olivine-type Ca₂GeS₄, mobile holes (h⁺) by r2SCAN + SOC → thermopower at 900 K for a doping level of 1e+18 cm⁻³ 774 uV/K, thermopower at 900 K for a doping level of 1e+19 cm⁻³ 575 uV/K, thermopower at 900 K for a doping level of 1e+20 cm⁻³ 377 uV/K, thermopower at 900 K for a doping level of 1e+21 cm⁻³ 181 uV/K
Li₅NbO₅ (C2/c), n-type carriers by HSE06 + SOC → thermopower at 900 K for a doping level of 1e+18 cm⁻³ -670 uV/K, thermopower at 900 K for a doping level of 1e+19 cm⁻³ -473 uV/K, thermopower at 900 K for a doping level of 1e+20 cm⁻³ -282 uV/K, thermopower at 900 K for a doping level of 1e+21 cm⁻³ -134 uV/K
BiAsSe₃ (P2₁/m), n-type carriers by r2SCAN + SOC (remark: The undoped crystal's own electrons and holes change the coefficient by 10 μV/K or more up to 10¹⁹ per cm³ at 600 K and up to 10²⁰ at 900 K, and the second set's often at heavier doping and lower temperature too. Those values hang on the gap, and on giving electrons and holes the same relaxation time. r2SCAN usually makes a gap too narrow. HSE06 gives these bands a gap of 0.67 eV) → thermopower at 900 K for a doping level of 1e+19 cm⁻³ -137 uV/K, thermopower at 900 K for a doping level of 1e+20 cm⁻³ -248 uV/K, thermopower at 900 K for a doping level of 1e+21 cm⁻³ -123 uV/K
NaHg₂O₂I (P6₂22), n-type carriers by r2SCAN + SOC → thermopower at 900 K for a doping level of 1e+18 cm⁻³ -547 uV/K, thermopower at 900 K for a doping level of 1e+19 cm⁻³ -350 uV/K, thermopower at 900 K for a doping level of 1e+20 cm⁻³ -166 uV/K
ZnGaPS (R3m), mobile holes (h⁺) by HSE06 + SOC → thermopower at 900 K for a doping level of 1e+18 cm⁻³ 658 uV/K, thermopower at 900 K for a doping level of 1e+19 cm⁻³ 460 uV/K, thermopower at 900 K for a doping level of 1e+20 cm⁻³ 269 uV/K, thermopower at 900 K for a doping level of 1e+21 cm⁻³ 114 uV/K
CaAg₄F₆ (P1), mobile holes (h⁺) by r2SCAN + SOC (remark: The undoped crystal's own electrons and holes change the coefficient by 10 μV/K or more up to 10¹⁸ per cm³ at 600 K and up to 10¹⁹ at 900 K, and the second set's often at heavier doping and lower temperature too. Those values, of which some even have their sign reversed, hang on the gap, and on giving electrons and holes the same relaxation time. r2SCAN usually makes a gap too narrow. HSE06 gives these bands a gap of 2.35 eV; The holes are so heavy that they may hop rather than move in bands, which the calculation assumes) → thermopower at 900 K for a doping level of 1e+18 cm⁻³ -538 uV/K, thermopower at 900 K for a doping level of 1e+19 cm⁻³ 380 uV/K, thermopower at 900 K for a doping level of 1e+20 cm⁻³ 451 uV/K, thermopower at 900 K for a doping level of 1e+21 cm⁻³ 255 uV/K
Ba₅Nb₂O₁₀ (Cmc2₁), mobile holes (h⁺) by r2SCAN + SOC (remark: The holes are so heavy that they may hop rather than move in bands, which the calculation assumes) → thermopower at 900 K for a doping level of 1e+18 cm⁻³ 872 uV/K, thermopower at 900 K for a doping level of 1e+19 cm⁻³ 674 uV/K, thermopower at 900 K for a doping level of 1e+20 cm⁻³ 476 uV/K, thermopower at 900 K for a doping level of 1e+21 cm⁻³ 279 uV/K
K₃ZnH₅ (I4/mcm), mobile holes (h⁺) by r2SCAN + SOC → thermopower at 900 K for a doping level of 1e+18 cm⁻³ 755 uV/K, thermopower at 900 K for a doping level of 1e+19 cm⁻³ 557 uV/K, thermopower at 900 K for a doping level of 1e+20 cm⁻³ 359 uV/K, thermopower at 900 K for a doping level of 1e+21 cm⁻³ 168 uV/K